We ran PET-OMat-S+D3(BJ) (machine-learned potential) on orthorhombic CdZnSeTe [No. 25] and found that its unit cell volume is 113.5 Å³ and its number of atoms in the cell is 4.
We ran Stillinger-Weber (force field) on CdZn4S5 [R3m] and found that its unit cell volume (hexagonal axes, 30 atoms) is 621.7 Å³ and its volume per atom is 20.72 Å³.
When trigonal TlCuCdSiS$_4$ [No. 144] is calculated with r²SCAN, the unit cell volume (24 atoms) is 534.7 Å³.
We ran AM05 on cubic CsK$_2$Bi [No. 225] and found that its unit cell volume (16 atoms) is 678.0 Å³ and its volume per atom is 42.37 Å³.